Formula & Space group & System & Theory & Remark & Result \\
\hline
CaYCuSe$_3$ & P2$_1$/m & - & DFT (r2SCAN) & - & hole mass along the b-axis 0.38 m0; m$_h$* (20° from a*) 12 m0; hole effective mass at 20° from the c axis 37 m0 \\
Zn2GeSiP4 & I-4 & P vacancy & DD-RSH-CAM & - & (+1/0) thermodynamic transition level above the valence band edge 0.74 eV; donor ionization energy (+1/0) 1.21 eV; acceptor ionization energy (0/-1) 1.17 eV; (0/-1) thermodynamic transition level below the conduction band edge 0.78 eV \\
TiMnGa & I4mm & constrained to the VMnGa lattice & DFT (PBEsol) & - & average nearest-neighbor distance 2.453 Å; mean bond length between the Ti site and its 14 nearest neighbours 2.693 Å \\
LaAlTe$_2$ & Pm & - & r²SCAN+rVV10 & - & dE_g/dP -15.7 meV/GPa; theoretical ∂E$_g$/∂(ln V) 0.82 eV; theoretical volume deformation potential of the minimum direct band gap 1.82 eV; bulk modulus 52.5 GPa \\
RuAg$_2$S$_2$F$_4$ & C2/m & - & r²SCAN+rVV10 & - & electronic DOS in a window of about ±0.4 eV centered on the Fermi energy 0.257 states/eV per atom; spin polarization near the Fermi level -32.29 %; largest on-site spin moment 1.253 Bohr magnetons \\
Zn$_2$GeSiN$_4$ & P2$_1$ & point defect V$_{\mathrm{Zn}}$, 2a (0.08, 0, 0.37) & r²SCAN with HSE06 band edges & further charges may be stable & luminescence band width at room temperature for capture of an electron by the defect with charge -1 0.55 eV \\
AgAlSiO$_4$ & R3c & - & DFT (r2SCAN) & - & valence-band hole effective mass within the ab plane 34 m0; c-axis hole mass m$_h$,c 3.3 m0 \\
MgZn$_4$S$_5$ & Cmc2$_1$ & - & DFT (r2SCAN) & - & cell volume per atom 20.2 Å³ per atom \\
LuZn$_2$In & Fm$\bar{3}$m & - & DFT (LDA) & - & min. optical phonon freq. at Γ (imag. as negative) 118.6 cm⁻¹ \\
CuIn2PSe2 & I-4m2 & holes & r²SCAN + spin-orbit coupling & The undoped crystal's own electrons and holes change the coefficient by 10 μV/K or more up to 10¹⁸ per cm³ at 300 K, up to 10¹⁹ at 600 K and up to 10²⁰ at 900 K, and the second set's often at heavier doping and lower temperature too. Those values, of which some even have their sign reversed, hang on the gap, and on giving electrons and holes the same relaxation time. r2SCAN usually makes a gap too narrow & S at carrier concentration 1e+19 cm⁻³ and T = 300 K 350 μV K⁻¹; S at carrier concentration 1e+20 cm⁻³ and T = 300 K 186 μV K⁻¹; S at carrier concentration 1e+21 cm⁻³ and T = 300 K 64 μV K⁻¹ \\
Fe$_3$Si(111) on top of hexagonal Si$_3$N$_4$(0001), lattice match 2 & - & - & r²SCAN+rVV10 & - & minimum atom–atom distance between film and substrate 1.87 Å; interface dipole -1.09 eV \\
AgMg2WO6 & P21/c & - & DFT (r2SCAN) & - & avg. spin mag. moment per Ag (own + induced) 0.87 Bohr magnetons \\
A15 V3Ge & Pm-3n & - & hybrid DFT (HSE06) & - & magnetic moment 0.30 μB per atom \\
Mg5Pd2Sn2 & Cmce & - & DFT (r2SCAN) & - & average Bader charge of Mg 1.49 e; average Bader charge of Pd -2.49 e; average Bader charge of Sn -1.25 e \\
AgCuCdSiSe$_4$ & I$\bar{4}$ & point defect Mg$_{\mathrm{Cu}}$, at the chemical potential limit most favorable to the defect & r²SCAN with HSE06 band edges & - & defect formation energy with E$_F$ halfway between the VBM and CBM 0.47 eV \\
Fm-3m BaS(100) on Pa-3 RuTe2(100) & - & - & r²SCAN+rVV10 with HSE06 band edges & - & VBM of the film relative to the substrate -0.0397 eV; CBM of the film relative to the substrate 2.32 eV \\
Sr$_2$AuZn$_4$Al$_3$ & P$\bar{4}$m2 & - & DFT (r2SCAN) & - & wavelength at the reflectance minimum 400 nm; dip reflectance 50 % \\
Y(HF)(BF$_4$)$_2$F & P2$_1$/m & - & DFT (r2SCAN) & - & F 2p electron count per atom (filled states) 5.5; mean energy of the filled fluorine 2p states measured from the valence band edge -2.14 eV \\
MgZn$_4$Se$_2$Te$_3$ & I$\bar{4}$m2 & constrained to the MgCd$_4$Se$_2$Te$_3$ lattice & HISS & - & theoretical smallest valence-to-conduction band gap at the same k-point 1.885 eV \\
SrPd$_2$AsP$_3$ & Imm2 & -1.6% biaxial strain parallel to (010) & mBEEF & - & electronic DOS in a window of about ±0.2 eV centered on the Fermi energy 0.168 states/eV per atom; ΔE vs. the undeformed cell 6.280 meV/atom; direction-averaged in-plane stress σ$_{ip}$ (positive for tension) -3.254 GPa \\
Ca3Ga2Si3O12 & Ia-3d & - & the Bethe-Salpeter equation (on r²SCAN's bands) & - & BSE binding energy of the lowest singlet exciton 0.549 eV; ΔE$_{ST}$ 68.2 meV; offset above S$_1$ of the lowest singlet exciton that is not optically dark 87 meV \\
LiMgVO$_4$ & Cmcm & - & DFT (r2SCAN) & - & lattice vibrational free energy at 50 K 77 meV/atom; lattice vibrational free energy at 100 K 76 meV/atom; lattice vibrational free energy at 200 K 70 meV/atom; lattice vibrational free energy at 298 K 57 meV/atom; lattice vibrational free energy at 600 K -18 meV/atom; lattice vibrational free energy at 1000 K -171 meV/atom \\
W$_3$Mo$_8$ & C2/m & - & DFT (r2SCAN) & metallic, and in good metals electrons carry most of the heat & Pugh's ductility index (B/G) 2.11; longitudinal acoustic velocity 6.06 km/s; transverse wave speed c$_T$ 3.27 km/s; mean sound speed 3.65 km/s; Debye characteristic temperature 434 K; minimum lattice contribution to the thermal conductivity 1.1 W/mK \\
KEuP$_4$O$_{12}$ & P2$_1$ & - & r²SCAN shifted to the HSE06 gap & - & refractive index at 589 nm for light polarized at 28° to a 1.60; b-axis refractive index at 589 nm 1.61; refractive index at 589 nm at 26° to the c axis 1.62 \\
TaNb$_6$ & I4/mmm & +0.8% biaxial strain parallel to (001) & MACE-MPA-0 (machine-learned potential) & - & cell volume per atom 18.4 Å³ per atom \\
BeAl$_2$O$_4$(101) on top of GaP(100) & - & - & r²SCAN+rVV10 with HSE06 band edges & - & VBM of the film relative to the substrate -3.75 eV; CBM of the film relative to the substrate 2.44 eV \\
non-crystalline GeTeS (atomic ratio Ge:Te:S = 48:37:15) & - & - & r²SCAN+rVV10 & a learned potential made the glass; this method failed its lab check; its conductivities tend to be low & thermal conductivity at 600 K from Allen-Feldman theory 0.181 W/mK \\
non-crystalline Si–Ca–Zn–B–O (23.5 at.% Si, 5.2 at.% Ca, 4.5 at.% Zn, 4.1 at.% B and 62.8 at.% O) & - & - & r²SCAN+rVV10 & a learned potential made the glass & average Z*(B) 2.18 e; average Z*(Ca) 2.35 e; average Z*(O) -1.66 e; average Z*(Si) 3.17 e; average Z*(Zn) 1.97 e \\
ZrRhAl$_5$ & P4/mmm & (100) biaxial strain, ε$_∥$ = -2.4%, ε$_⊥$ = 0 & hybrid DFT (HSE06) & - & theoretical bandgap 0.00 eV \\
Si0.96875Ge0.03125/Si0.65625Ge0.34375 on Si(001) & - & - & HSE06 + spin-orbit coupling & - & CBM of the second layer relative to the first layer 0.104 eV; VBM of the first layer relative to the second layer -0.325 eV; theoretical bandgap of the first layer 1.097 eV; theoretical bandgap of the second layer 0.875 eV \\
KNa$_5$P$_2$ & Immm & - & r²SCAN+rVV10 & - & nearest-neighbour bond length d(Na–P) 2.74 Å; nearest-neighbour bond length d(K–P) 3.63 Å \\
Ba$_3$Nb$_2$MoO$_9$ & P$\bar{3}$m1 & - & r²SCAN+U & - & maximum ρλ over the transport axes 50.4 ×10⁻¹⁶ Ω m²; transport spin polarization -100 % \\